Computed values

With PET-OMat-S (machine-learned potential), we obtain for LaCsSe2 in #166 a unit cell volume (hexagonal axes) of 442.2 Å³, a number of atoms in the cell of 12 and a volume per atom of 36.85 Å³.

Calculations on Ti3C2 in #71 with GGA-PBEsol yield a unit cell volume of 118.5 Å³, a number of atoms in the cell of 10 and a volume per atom of 11.85 Å³.

With r²SCAN, we obtain for ZnTa2O6 in #150 a unit cell volume of 299.7 Å³, a number of atoms in the cell of 27 and a volume per atom of 11.10 Å³.

Calculations on NaScV3O5 in P2/m with r2SCAN+U yield a unit cell volume of 427.2 Å³ and a number of formula units Z of 4.